Simulation summary

- Rb2TlCu2Cl6 (P-1): r²SCAN+rVV10 energy of formation -1.37 eV per atom
- orthorhombic Mo2Ni6P3 (Pmmn), (010)-oriented surface, no spin: r²SCAN work function 4.83 eV
- EuGe2-type CaSi2 (P-3m1): r²SCAN, intrinsic part, bands filled at 300 K spin Hall conductivity in r2SCAN with the spin along its own flow 1 ħ/e S/cm, spin Hall conductivity in r2SCAN -1 ħ/e S/cm
- monoclinic Y2ScZrAs4 (P2/m): r²SCAN states at the Fermi level per eV per atom of its element (Y 4d) 0.25, states at the Fermi level per eV per atom of its element (Sc 3d) 0.29, states at the Fermi level per eV per atom of its element (Zr 4d) 0.62, states at the Fermi level per eV per atom of its element (As 4s) 0.003, states at the Fermi level per eV per atom of its element (As 4p) 0.080
- BaP (Pbca), at 300 K: r²SCAN+rVV10 frequency below which heat is carried in 100 nm grains (50%) 45 cm-1, frequency below which heat is carried in 100 nm grains (90%) 85 cm-1
- monoclinic NiAl2Cl8 (nickel(II) tetrachloroaluminate) (C2/c): r²SCAN+U+rVV10 Curie Weiss temperature -0.58 K
- monoclinic ordered Cd0.375Zn0.625Te (Cm), Sb_Te center (site 6 of 8), 1 in 24: r²SCAN (remark: doubtful: the moment doesn't fit the electron count, so bands are partly filled on this k-mesh) calculated widest gap near the Fermi level 0.847 eV, calculated gap between filled and empty levels 0.000 eV
- monoclinic BiSbAs (C2/m): r²SCAN+rVV10 colour CIELAB (L*) 83, colour CIELAB (a*) 1, colour CIELAB (b*) -5, colour CIELAB (C*) 5
- TaRh2Ga (P4/mmm): LDA density of states within about 0.2 eV of the Fermi level 0.478 states/eV per atom, mean Fermi velocity 6.054 10⁵ m/s
- hexagonal AgAuAl2O4 (P-6m2), at 2.5 GPa: LDA volume 10.6 Å³ per atom
- trigonal Y2ScN3 (P-3m1), Mg_Sc center: r²SCAN with HSE06 band edges transition level above valence band (0/-1) 0.00 eV, transition level below conduction band (0/-1) 0.99 eV
- SrMg2Hg6 (Immm): GGA-PBEsol volume 23.8 Å³ per atom
- Sr4Ag2Au5 (P2/m): r²SCAN states at the Fermi level per eV per atom of its element (Sr 4d) 0.39, states at the Fermi level per eV per atom of its element (Ag 4d) 0.030, states at the Fermi level per eV per atom of its element (Au 5d) 0.040
- melt-quenched amorphous As0.13Se0.87: r²SCAN+rVV10 (remark: a learned potential made the glass) density 4.272 g/cm³, Young's modulus 13.018 GPa, mean coordination 2.133, mean bond length 2.382 Å, formation energy 0.055 eV/atom
- tetragonal Y2FePdC (P4/mmm): r²SCAN unscreened plasma energy of free electrons 3.40 eV, least unscreened plasma energy over polarisations 3.11 eV, lowest plasmon 7.33 eV, sunlight absorbed by an opaque piece 49 %, daylight through a 10 nm film 31 %, width of hyperbolic range 0.00 eV
- rhombohedral HgGa4P4Se (R3m), Ga_Hg center, in the growth that favours it most: r²SCAN with HSE06 band edges formation energy with Fermi level at valence band top (charge +1) -0.54 eV, formation energy with Fermi level at valence band top (charge 0) 1.09 eV, formation energy with Fermi level at valence band top (charge -1) 2.72 eV
- CmRe2O8 (Fm-3m): HSE calculated band gap 0.00 eV
- orthorhombic GdScS3 (Pnma), at 300 K: r²SCAN lattice thermal conductivity (a) 2.3 W/(m K), lattice thermal conductivity (b) 2.1 W/(m K), lattice thermal conductivity (c) 1.9 W/(m K)
- orthorhombic Sc3Ni4Sn4 (Immm): r²SCAN colour CIELAB (L*) 73, colour CIELAB (a*) 3, colour CIELAB (b*) -1, colour CIELAB (C*) 3
- orthorhombic La3Au3Zn8 (Immm): r²SCAN interband ε2 (0.5 eV) 88, interband ε2 (0.75 eV) 71, interband ε2 (1 eV) 49, interband ε2 (1.25 eV) 34, interband ε2 (1.5 eV) 24, interband ε2 (2 eV) 20
- rock salt yttrium monoarsenide (Fm-3m): r²SCAN with spin–orbit coupling (remark: The undoped crystal's own electrons and holes change the coefficient by 10 μV/K or more up to 10²⁰ per cm³ at 300 K, up to 10²⁰ at 600 K and up to 10²¹ at 900 K, and the second set's often at heavier doping and lower temperature too. Those values, of which some even have their sign reversed, hang on the overlap, and on giving electrons and holes the same relaxation time. r2SCAN can close a real gap. HSE06 gives these bands no gap) undoped conductivity over relaxation time (300 K) 60 ×10¹⁸ per Ω m s, undoped conductivity over relaxation time (600 K) 62 ×10¹⁸ per Ω m s, undoped conductivity over relaxation time (900 K) 65 ×10¹⁸ per Ω m s
- hexagonal La3BeCrS7 (P63), at 300 K: r²SCAN cubic forces at classical thermal displacements percent of harmonic 18, four phonon percent of heat carrying phonons scattering 4, tunnelling percent of conductivity 9
- ferroelectric lithium metatantalate (R3c): r²SCAN band gap's slope at 300 K -0.91 meV/K, band gap's zero point shift -626 meV, band gap's shift at 300 K -779 meV, band gap's change from 0 to 300 K -153 meV, mean electronic permittivity 4.60 [experiment: electronic permittivity 4.527 (single crystal, along c, 300 K, polarized infrared reflectivity)]
- orthorhombic Ni5Al2In (Cmmm): r²SCAN volume 12.3 Å³ per atom
- GeAs2O7 (C2): r²SCAN+rVV10 shear modulus 61 GPa, Young's modulus 155 GPa
- orthorhombic CrThSe3 (Pnma): r²SCAN effective density of valence states at 300 K 1.3e+20 per cm³, distance to the next valence band of its spin 0.00 eV, distance to the valence top of the other spin 0.81 eV
- melt-quenched amorphous hafnium aluminum oxynitride (Al/(Hf+Al) = 0.32, N/(N+O) = 0.37): r²SCAN+rVV10 (remark: a learned potential made the glass) density 8.241 g/cm³, Young's modulus 177.460 GPa, mean coordination of the cations 5.511, mean bond length 2.063 Å, formation energy -2.806 eV/atom
- monoclinic K2NaGa3Te6 (C2/m): PET-MAD-S 1.6 (machine-learned potential) bulk modulus 31 GPa
- monoclinic YRh8P2 (C2/m): r²SCAN (remark: metallic, and in good metals electrons carry most of the heat) bulk over shear modulus 2.49, longitudinal sound speed 5.81 km/s, transverse sound speed 2.97 km/s, mean sound speed 3.33 km/s, Debye temperature 404 K, minimum lattice thermal conductivity 1.1 W/(m K)
- monoclinic GdBi4O8 (Cm): r²SCAN sizes of spin moments (with spin-orbit coupling, Gd) 6.83 μB
- triclinic CeBi2NpO8 (P-1): r²SCAN magnetisation 0.069 T
- orthorhombic BaZn2Si (Pmmn): r²SCAN volume 22.3 Å³ per atom